DFT results

1. GeS4Tl4 (Cc), electrons in the conduction band: r2SCAN + SOC Seebeck coefficient at 300 K (doping 1e+18 per cm³) -537 μV/K, Seebeck coefficient at 300 K (doping 1e+19 per cm³) -343 μV/K, Seebeck coefficient at 300 K (doping 1e+20 per cm³) -178 μV/K, Seebeck coefficient at 300 K (doping 1e+21 per cm³) -63 μV/K
2. Sr5P3F (P63/mcm): r2SCAN and r2SCAN+rVV10 (remark: has imaginary modes) static dielectric constant 40
3. intermetallic YRuAu (Imma), in the unit cell of YRuIr: r²SCAN mean distance to the nearest neighbour 2.768 Å, mean distance from the Au site to its 6 nearest neighbours 2.684 Å
4. cesium silver fluoride CsAgF3 (I4/mcm): r²SCAN mean on site force constant (Cs) 38 N/m, mean on site force constant (Ag) 218 N/m, mean on site force constant (F) 66 N/m
5. FeCr2O4 (I41/amd): r2SCAN+U electrons per atom (filled shells, Fe 3d) 6.2, band centre from the valence band top (filled shells, Fe 3d) -3.60 eV, electrons per atom (filled shells, Cr 3d) 4.1, band centre from the valence band top (filled shells, Cr 3d) -2.98 eV, electrons per atom (filled shells, O 2p) 5.1, band centre from the valence band top (filled shells, O 2p) -4.61 eV
6. diamond cubic Si (Fd-3m), Pt on Si's site next to interstitial Na: HSE06 (remark: another spin is within 0.1 eV) net spin moment (charge +1) 0 μB, net spin moment (charge 0) 1 μB, net spin moment (charge -1) 0 μB
7. cobalt gold antimonide CoAuSb6 (C2/m): r2SCAN+rVV10 formation energy 0.0 eV per atom
8. potassium thorium fluoride K2ThF6 (P-62m), evaluated at temperature T = 300 K: r²SCAN frequency below which heat is carried (50%) 48 cm-1, frequency below which heat is carried (90%) 228 cm-1
9. mercury molybdenum oxide Hg2Mo2O7 (P-1), evaluated at temperature T = 300 K: r²SCAN median free path (heat carriers) 10 nm, median speed (heat carriers) 1.9 km/s, median lifetime (heat carriers) 7.2 ps
10. Al2C3Ti5 MAX phase, evaluated at temperature T = 600 K: r²SCAN median speed (heat carriers along the worst direction) 2.4 km/s, median lifetime (heat carriers along the worst direction) 5.9 ps
11. Sc4TeSe2 (Cmcm): r²SCAN reflectance (450 nm) 37 %, reflectance (550 nm) 51 %, reflectance (633 nm) 54 %, reflectance (650 nm) 54 %
12. intermetallic SrCd (Pm-3m): r²SCAN interband ε2 (0.5 eV) 65, interband ε2 (0.75 eV) 27, interband ε2 (1 eV) 11, interband ε2 (1.25 eV) 6.7, interband ε2 (1.5 eV) 6.0, interband ε2 (2 eV) 11